Calculated properties

According to MACE-MPA-0 (a learned potential that was trained on PBE), at its own relaxed structure and not DFT's, Sb₂O₅ in C2/c has a unit cell volume of 335.2 Å³, a number of formula units Z of 4 and a volume per atom of 11.97 Å³. According to GFN1-xTB (tight binding), In2GaAlP4 in R3m has a volume of the unit cell (hexagonal axes) of 573.1 Å³ and a number of formula units Z of 3. At the LDA level, Zr₂SSe₂Te in P3m1 shows a conventional cell volume of 142.3 Å³ and a number of formula units Z of 1. At the r2SCAN level, MgZn2-type ScRe₂ shows a unit-cell volume of 205.4 Å³, a number of formula units Z of 4 and a volume per atom of 17.12 Å³. At the rVV10 level, CdO in Fm-3m shows a volume of the unit cell of 109.9 Å³ and a number of atoms in the cell of 8. At the MACE-MPA-0 (machine-learned potential) level, Zn₃STe₂ in P3m1 shows a cell volume V (12 atoms) of 319.4 Å³ and a volume per atom of 26.62 Å³. According to optB88-vdW, WZrS₄ in Cmm2 has a unit cell volume of 246.9 Å³ and a number of formula units Z of 2. According to PET-OMat-S (machine-learned potential), CoPt3 in I4/mmm has a conventional cell volume (8 atoms) of 117.1 Å³. At the HSE06 level, AuSn₂Sb in R3̄m shows a volume of the conventional unit cell (hexagonal axes, Z = 3) of 309.3 Å³. According to PBEsol, ZrTi₃Ta₄Ge₄ in Amm2 has a unit-cell volume (24 atoms) of 410.6 Å³ and a volume per atom of 17.11 Å³. At the HSE06 level, beta-Fe₂O₃ shows a unit cell volume (Z = 16) of 828.0 Å³. According to r2SCAN, Ti₅Ni₃ in Im3̄m has a conventional cell volume of 224.0 Å³, a number of formula units Z of 2 and a volume per atom of 14.00 Å³. At the HSE06 level, MgZrIrAl in F4̄3m shows a unit cell volume of 262.6 Å³ and a number of formula units Z of 4. At the r2SCAN level, In₂TiF₆ in P3̄m1 shows a volume of the unit cell (Z = 1) of 143.8 Å³. According to r2SCAN, TlAs₃O₈ in P3̄ has a cell volume V (Z = 1) of 175.8 Å³. At the r2SCAN level, Co5Al in C2/m shows a cell volume of 135.7 Å³ and a number of atoms in the cell of 12. According to r2SCAN, SrNbVO₆ in Pna2₁ has a unit cell volume (36 atoms) of 497.2 Å³. According to r2SCAN, Mn₃FeIr₁₂ in P4/mmm has a volume of the conventional unit cell of 222.4 Å³ and a number of formula units Z of 1. According to r²SCAN+D3(BJ), CuSn₃O₄ in Pmm2 has a conventional cell volume (Z = 1) of 135.0 Å³ and a volume per atom of 16.88 Å³. According to r2SCAN, Li32Ta31MoO64 in Cm has a unit-cell volume (Z = 2) of 2429 Å³. According to RPBE, Ta2O5 in I4/mmm has a cell volume V (14 atoms) of 274.2 Å³. At the SevenNet-l3i5+D3(BJ) (machine-learned potential) level, GeSi₃O₈ in P4̄ shows a volume of the unit cell of 179.4 Å³, a number of formula units Z of 1 and a volume per atom of 14.95 Å³. According to r2SCAN, CuAgB₂S₄ in I4̄ has a volume of the conventional unit cell (16 atoms) of 242.0 Å³. At the PBEsol level, C15 TaV₂ shows a cell volume V of 350.7 Å³, a number of atoms in the cell of 24 and a volume per atom of 14.61 Å³.